DFT results

DFT (r2SCAN) predicts that ZrNb$_3$Ir$_6$ (#11) has a 4d-projected local density of states at the Fermi level per eV per zirconium atom of 0.39, a 4d-projected local density of states at the Fermi level per eV per niobium atom of 0.66 and a 5d-projected local density of states at the Fermi level per eV per iridium atom of 0.40. r²SCAN+rVV10 predicts that 1L-MoSSe/1L-Mo$_{0.25}$W$_{0.75}$Te$_2$ has a binding energy E$_b$ of 17.51 meV/Å², an interlayer spacing of 3.728 Å and an interlayer dipole step of 0.057 eV. hybrid DFT (HSE06) gives NaP$_3$O$_8$ (#12) (-3% uniaxial strain along [001], other dimensions held) a mean nearest-neighbour distance of 1.597 Å, a shortest P–neighbor distance in the first coordination shell of 1.460 Å and a d$_{max}$ from P to its first coordination shell of 1.693 Å. r²SCAN+rVV10 predicts that indium tin zirconium oxide glass (Sn/(In+Sn+Zr) = 0.31, Zr/(In+Sn+Zr) = 0.15) (remark: a learned potential made the glass) has a harmonic specific heat at 100 K of 0.163 J/g·K, a harmonic specific heat at 150 K of 0.241 J/g·K, a harmonic specific heat at 200 K of 0.301 J/g·K, a harmonic specific heat at 250 K of 0.345 J/g·K, a harmonic specific heat at 300 K of 0.377 J/g·K and a harmonic specific heat at 400 K of 0.416 J/g·K.